DFT results

Q: What does PBE+U give for Fe2LaBaO5 (Pmma, No. 51)?
A: The unit-cell volume (Z = 2) is 256.1 Å³.